| formula | symmetry | case | theory | result |
|---|---|---|---|---|
| Cs2PdI3Br3 | P4/mmm, tetragonal | - | r2SCAN meta-GGA | density ρ 4.75 g cm⁻³; decomposition energy (negative if stable) 10 meV atom⁻¹; atomization energy per atom 2.53 eV/atom |
| Li5S2Cl | Imm2, orthorhombic | - | r2SCAN meta-GGA | density ρ 1.61 g cm⁻³; atomization energy per atom 3.49 eV/atom |
| MnRhIrSi | F-43m, cubic | - | r2SCAN meta-GGA | density ρ 11.82 g cm⁻³; atomization energy per atom 5.77 eV/atom; DOS at the Fermi level 0.228 per eV per atom |
| rock salt LuS | Fm-3m, cubic | biaxial ε_∥ = -2%, (110) plane | GGA-PBEsol | density ρ 9.403 g cm⁻³; mean nearest-neighbor separation 2.601 Å; minimum distance from S to its nearest neighbors 2.601 Å; distance from sulfur to the furthest atom in its first coordination sphere 2.652 Å; relative change in the (110) interplanar spacing 1.845 % |